DFT results

TPSS predicts that omega-phase Ti (uniaxial strain ∥ [0001]: -0.5%) has a ⟨vF⟩ of 2.177 10⁵ m/s, a strain energy Es of 0.244 meV/atom and a σ_uniaxial (tensile > 0) of -1.285 GPa. r²SCAN predicts that tetragonal Au₂RhSc in P4/mmm (remark: doubtful) has a ⟨vF⟩ of 4.816 10⁵ m/s. PBEsol predicts that cubic SnAuSb in F-43m has a ⟨vF⟩ of 6.884 10⁵ m/s, a VRH shear modulus G of 11.29 GPa, a VRH-averaged elastic modulus E of 32.35 GPa, a C11 of 112.2 GPa, a C12 of 63.62 GPa and a C44 of 6.38 GPa. r2SCAN+SOC gives rhombohedral Pt₃Ba in R-3m (remark: doubtful) a ⟨vF⟩ of 5.028 10⁵ m/s. r²SCAN gives alpha-Ta2C in P-3m1 (-3% biaxial strain in the (10-10) plane) (remark: doubtful) a ⟨vF⟩ of 4.591 10⁵ m/s. LDA predicts that tetragonal RuMoNb₂ in P4/mmm (remark: doubtful) has a ⟨vF⟩ of 3.721 10⁵ m/s. WC gives cubic InAu₂Y in Fm-3m (in the ZrAu₂In lattice) (remark: doubtful) a ⟨vF⟩ of 8.496 10⁵ m/s. rev-vdW-DF2 gives W3In in P4/mmm (remark: doubtful) a ⟨vF⟩ of 4.188 10⁵ m/s.